Calculated properties

rutile PbO2 by GGA-PBEsol -> cell volume V (Z = 2) 84.86 Å³
2H-CuFeO2 (space group P63/mmc) by r²SCAN -> unit cell volume 90.56 Å³, number of atoms in the cell 8
orthorhombic TiIrSi (space group No. 62) by SevenNet-l3i5 (machine-learned potential) -> cell volume 176.3 Å³, number of atoms in the cell 12
monoclinic BaHf3Ti6C6O6 (space group No. 12) by r²SCAN -> volume of the unit cell 570.2 Å³, number of atoms in the cell 44
tetragonal BaGa3Si (space group No. 107) by LDA -> unit cell volume 209.3 Å³, number of formula units Z 2
trigonal In3Ga3Sb2As4 (space group No. 156) by PET-MAD-S 1.6 (machine-learned potential) -> volume of the unit cell (Z = 1) 332.3 Å³
LuPt2Al (space group Fm-3m) by BEEF-vdW -> unit-cell volume 284.6 Å³, number of atoms in the cell 16
YCuOS (space group Pmmn) by r²SCAN -> conventional cell volume 137.0 Å³, number of formula units Z 2, volume per atom 17.12 Å³
orthorhombic TaNb2B4 (space group No. 71) by r²SCAN -> volume of the unit cell 145.6 Å³, number of formula units Z 2
rhombohedral BiTaC2 (space group No. 160) by r2SCAN+rVV10 -> volume of the conventional unit cell (hexagonal axes) 230.2 Å³, number of atoms in the cell 12
orthorhombic NaMgVO4 (space group No. 63) by r2SCAN+U -> volume of the conventional unit cell 332.4 Å³, number of atoms in the cell 28
rhombohedral AgCu3O2 (space group No. 166) by GGA-PBEsol -> unit cell volume (hexagonal axes) 247.9 Å³, number of formula units Z 3, volume per atom 13.77 Å³
trigonal Sn2GeS3 (space group No. 164) by GGA-PBE -> volume of the conventional unit cell 139.6 Å³, number of atoms in the cell 6
tetragonal HgSnAs2 (space group No. 122) by r2SCAN+rVV10 -> unit cell volume (16 atoms) 449.4 Å³
tetragonal Sc3ZnGa2 (space group No. 123) by r²SCAN -> unit cell volume 111.2 Å³, number of atoms in the cell 6
monoclinic Ga3AlAs2Bi2 (space group No. 8) by GGA-PBE -> unit cell volume (16 atoms) 452.1 Å³